DFT results

Ca2NiIr4P3 (P-4m2)
functional: r2SCAN
conventional cell volume: 159.4 Å³
number of atoms in the cell: 10
volume per atom: 15.94 Å³

CsAgBr2 (Cmcm)
functional: r2SCAN+rVV10
conventional cell volume (16 atoms): 529.6 Å³

zinc-blende ZnPo
functional: PBEsol+SOC
conventional cell volume (Z = 4): 252.4 Å³

WMoIrCo (Pmmm)
functional: r2SCAN
conventional cell volume (Z = 1): 55.42 Å³

GaAlNP (Pmn2_1)
functional: HSE06
conventional cell volume (Z = 2): 121.5 Å³

NiCu3 (R-3m)
functional: PET-OMAD-S (machine-learned potential)
conventional cell volume (hexagonal axes): 132.1 Å³
number of formula units Z: 3
volume per atom: 11.01 Å³

chalcopyrite CuInS2 (I-42d)
functional: r2SCAN
conventional cell volume (Z = 4): 339.4 Å³

MgSO3 (R-3)
functional: HSE06+D3
conventional cell volume (hexagonal axes): 358.8 Å³
number of atoms in the cell: 30

In4Te2SeS (Cm)
functional: rev-vdW-DF2
conventional cell volume: 514.7 Å³
number of atoms in the cell: 16

CoNi4Ga5 (P4/mmm)
functional: r2SCAN
conventional cell volume (10 atoms): 118.8 Å³
volume per atom: 11.88 Å³

NaLaTi2O6 (Pmn2_1)
functional: r2SCAN
conventional cell volume: 230.6 Å³
number of atoms in the cell: 20

WIrNiSi3 (Pmm2)
functional: HSE06
conventional cell volume (6 atoms): 90.19 Å³
volume per atom: 15.03 Å³

Be3SiAs2Te2 (P-4m2)
functional: r2SCAN
conventional cell volume (8 atoms): 165.2 Å³

MoAg (Cmmm)
functional: PW91
remark: doubtful: it relaxed to a cell whose proportions differ from the given one's by over 8%
conventional cell volume: 65.84 Å³
number of formula units Z: 2

Pt5GaP (P4/mmm)
functional: rev-vdW-DF2
conventional cell volume (Z = 1): 107.3 Å³

Be3SiO5 (P-1)
functional: r2SCAN
conventional cell volume: 332.3 Å³
number of formula units Z: 4
volume per atom: 9.230 Å³